Simulation summary

We ran DFT-r2SCAN on Y3BiRu4O14 in R-3m and found that its Curie Weiss temperature is -466 K.